Calculated properties

Calculations on BaSr₂Mg₂Ga₂ [#166] with r2SCAN meta-GGA yield a N(E_F) of 0.48 per eV per atom. Calculations on Y₅Sn₃Ge [#193] with r2SCAN meta-GGA yield a ΔE_f of -0.91 eV/atom. With r2SCAN meta-GGA, we obtain for CeCoGeH [#129] a mass density of 7.37 g/cc. Calculations on Sc5PSe4 [I4/m] with HSE06 hybrid DFT yield a computed band-gap energy of 0.00 eV. Calculations on Li₄CaAs₂ [#166] with r2SCAN meta-GGA yield a principal EFG component V_zz at the Ca site of -0.55 ×10²¹ V/m², a Ca-site field-gradient asymmetry parameter of 0.00, a magnitude of the Ca quadrupole coupling constant of 0.545 MHz, a highest ν_NQR(Ca) of 0.117 MHz, a principal EFG component V_zz at the As site of 3.11 ×10²¹ V/m² and an As-site field-gradient asymmetry parameter of 0.00. With r2SCAN meta-GGA, we obtain for BaCuAuP [#129] a magnitude of the Cu quadrupole coupling constant of 8.05 MHz, a highest ν_NQR(Cu) of 4.02 MHz, a principal EFG component V_zz at the P site of -1.27 ×10²¹ V/m² and a P-site field-gradient asymmetry parameter of 0.00. Calculations on LaYSn2Sb2O12 [P31m] (+1.5% biaxial strain in the (0001) plane) with r2SCAN meta-GGA yield a (0001) out-of-plane strain of -1.765 %. With r2SCAN meta-GGA, we obtain for ZrPd2Ge3 [I4/mmm] (on the lattice of ZrNi2Ge3) a mean density of states in a window of roughly ±0.4 eV centred on E_F of 0.302 states/eV per atom. With DD-RSH-CAM, we obtain for an Al-for-Si substitution (Al(Si)) in Ge₃SiO₈ [#154] (remark: further charges may be stable) a (0/-) thermodynamic transition level above the valence band edge of 3.49 eV and a (0/-) thermodynamic transition level below the conduction band edge of 5.60 eV. Calculations on Y8GaGe3Se4 [R-3m] with r²SCAN+rVV10 yield a ⟨V_Bader⟩(Y) of 16.2 Å3, a ⟨V_Bader⟩(Ga) of 33.4 Å3, a ⟨V_Bader⟩(Ge) of 34.2 Å3 and a ⟨V_Bader⟩(Se) of 32.6 Å3. Calculations on Pd5AgAl6 [P2/m] with r2SCAN meta-GGA (remark: metallic, and in good metals electrons carry most of the heat) yield a Pugh's ductility index (B/G) of 2.97, a longitudinal acoustic velocity of 5.50 km s⁻¹, a transverse sound velocity of 2.65 km s⁻¹, an average acoustic velocity of 2.98 km s⁻¹, a θ_Debye of 364 K and a κ_L,min of 1.0 W m⁻¹ K⁻¹. With r2SCAN meta-GGA, we obtain for baddeleyite-type NbON [P21/c] a shortest Nb–O distance of 1.99 Å and a shortest Nb–N distance of 2.04 Å. Calculations on NiCuZn₆ [#139] with r2SCAN meta-GGA yield a principal EFG component V_zz at the Ni site of 1.24 ×10²¹ V/m², a Ni-site field-gradient asymmetry parameter of 0.00, a magnitude of the Ni quadrupole coupling constant of 4.86 MHz, a highest ν_NQR(Ni) of 2.43 MHz, a principal EFG component V_zz at the Cu site of 2.39 ×10²¹ V/m² and a Cu-site field-gradient asymmetry parameter of 0.00. Calculations on SrYPt2 [Pmn21] with r2SCAN meta-GGA yield an imaginary part of the interband dielectric function at 0.5 eV of 38, an imaginary part of the interband dielectric function at 0.75 eV of 22, an imaginary part of the interband dielectric function at 1 eV of 25, an imaginary part of the interband dielectric function at 1.25 eV of 17, an imaginary part of the interband dielectric function at 1.5 eV of 19 and an imaginary part of the interband dielectric function at 2 eV of 18. With r2SCAN meta-GGA, we obtain for Co₃Ge₂ [#187] a ΔE_f of 0.02 eV/atom. Calculations on VMnFeGe [#216] with r2SCAN meta-GGA yield a G of 146 GPa, a tensile modulus of 369 GPa, a Poisson ratio of 0.26, a mass density of 8.52 g/cc, a K of 258 GPa and a universal elastic anisotropy index of 0.00. Calculations on a N vacancy (V(N)) in CsLiCN₂ [#13] with r²SCAN with HSE06 band edges yield a no. of unpaired e⁻ (charge +1) of 0.00, a no. of unpaired e⁻ (charge 0) of 1 and a no. of unpaired e⁻ (charge -1) of 0.00. Calculations on Y₆Mg₅Bi [#71] with r2SCAN meta-GGA yield a volume-specific absorption cross-section σ_abs/V of a small sphere in H₂O (400–700 nm) of 18 μm²/μm³ and a volume-specific absorption cross-section σ_abs/V of a small sphere in H₂O (700–1350 nm) of 4.7 μm²/μm³. Calculations on Co₄NiIr₃ [#12] with r2SCAN meta-GGA yield a PDOS(E_F) of cobalt 3d orbitals per eV per atom of Co of 0.93, a PDOS(E_F) of nickel 3d orbitals per eV per atom of Ni of 0.72 and a PDOS(E_F) of iridium 5d orbitals per eV per atom of Ir of 0.65. With r²SCAN with HSE06 band edges, we obtain for a Ta vacancy (V(Ta)) in wolframite indium tantalate [#13] (remark: further charges may be stable) a no. of unpaired e⁻ (charge +2) of 1, a no. of unpaired e⁻ (charge 0) of 1, a no. of unpaired e⁻ (charge -1) of 2, a no. of unpaired e⁻ (charge -4) of 1 and a no. of unpaired e⁻ (charge -5) of 0.00. With r²SCAN+rVV10, we obtain for Cd₄TeSe₃ [#115] a bulk modulus B_0 of 51 GPa. Calculations on HfZr₄N [#15] with r2SCAN meta-GGA yield an elastic modulus c44 of 72.7 GPa, an elastic modulus c55 of 60.9 GPa, an elastic modulus c66 of 55.7 GPa, an elastic modulus c15 of 4.0 GPa, an elastic modulus c25 of -1.9 GPa and an elastic modulus c35 of -1.8 GPa. Calculations on 2H-tungsten ditelluride [#194] with r²SCAN shifted to the HSE06 gap + SOC yield a computed absorption edge offset above E_g of 0.09 eV, a threshold energy for direct absorption of 10 per micrometer of 1.72 eV, a direct optical absorption coefficient α at λ = 589 nm of 23 per μm and a limiting efficiency of a 0.5-micrometre-thick solar cell based on the direct absorption spectrum of 29.8 %. Calculations on Sr₃Zn₄ [#63] with r2SCAN meta-GGA yield a position of the reflectivity dip of 510 nm and a reflectance at the dip of 56 %.